DFT results

Crystal & Symmetry & Functional & top-to-bottom frequency ratio of the lowest-lying gap in the PBEsol phonon spectrum (1 when there is no gap) & Zero-point vibrational energy calculated with PBEsol [meV atom⁻¹] & S$_{vib}$ (298 K, PBEsol) [J/(mol K)] \\
\hline
CsCuZrSe$_{3}$ & No. 63 & PBEsol, harmonic & 1 & 23.5 & 247.2 \\